Calculated properties

PBEsol+DMFT predicts that V3NP in I4/mcm (on the lattice of Cr3NP) has an electronic specific-heat coefficient γ of 13.405 mJ/(mol K²).
r2SCAN+rVV10 predicts that YSn2Se4 in Cmcm has a formation energy relative to the convex hull of 96 meV atom⁻¹, a cohesion energy of 4.14 eV per atom, a total density of states (TDOS) at E$_{F}$ of 0.35 per eV per atom, a γ$_{band}$ of 5.88 mJ/(mol K²), a calculated density of 5.81 g/cm^3 and a formation energy per atom including spin-orbit coupling of -0.980 eV per atom.
PBEsol+DMFT predicts that tetragonal intermetallic Y$_{3}$Co$_{2}$Zn in P4/mmm has an electronic specific-heat coefficient γ of 19.494 mJ/(mol K²).
DFT (r2SCAN) gives cubic intermetallic LaCu$_{4}$Zn in F$\bar{4}$3m a formation energy relative to the convex hull of 47 meV atom⁻¹, a cohesion energy of 3.65 eV per atom, a total density of states (TDOS) at E$_{F}$ of 0.53 per eV per atom, a γ$_{band}$ of 7.44 mJ/(mol K²) and a calculated density of 8.11 g/cm^3.
r2SCAN+U gives monoclinic rubidium plutonium fluoride (Rb$_{5}$Pu$_{2}$F$_{12}$) in C2/m a formation energy relative to the convex hull of 28 meV atom⁻¹, a total density of states (TDOS) at E$_{F}$ of 0.50 per eV per atom, a γ$_{band}$ of 22.4 mJ/(mol K²), a calculated density of 5.03 g/cm^3 and an electronic density of states N(E$_{F}$) with SO coupling of 0.55 per eV per atom.
DFT (r2SCAN) predicts that orthorhombic intermetallic Sr$_{2}$Pt$_{4}$Al$_{3}$ in Cmce has a formation energy relative to the convex hull of 71 meV atom⁻¹, a cohesion energy of 5.12 eV per atom, a total density of states (TDOS) at E$_{F}$ of 0.37 per eV per atom, a γ$_{band}$ of 7.92 mJ/(mol K²), a calculated density of 10.06 g/cm^3 and a formation energy per atom including spin-orbit coupling of -0.965 eV per atom.
DFT (r2SCAN) gives cubic tantalum platinum antimonide (Ta$_{6}$PtSb) in Pm$\bar{3}$ a formation energy relative to the convex hull of 76 meV atom⁻¹, a cohesion energy of 7.24 eV per atom, a total density of states (TDOS) at E$_{F}$ of 1.21 per eV per atom, a γ$_{band}$ of 22.88 mJ/(mol K²), a calculated density of 16.34 g/cm^3 and a formation energy per atom including spin-orbit coupling of -0.257 eV per atom.
r2SCAN+U+rVV10 predicts that monoclinic cesium trichlorochromate(II) (CsCrCl3) in C2/c has a C$_{V}$ at 50 K of 51.0 J/(mol K), a C$_{V}$ at 100 K of 87.5 J/(mol K), a C$_{V}$ at 200 K of 112.0 J/(mol K), a C$_{V}$ at 298 K of 118.5 J/(mol K), a C$_{V}$ at 600 K of 123.0 J/(mol K) and a C$_{V}$ at 1000 K of 124.0 J/(mol K). Experimentally, CsCrCl3 (phase not stated) has a heat capacity of 127.9 J/(mol K) (298 K, adiabatic calorimetry).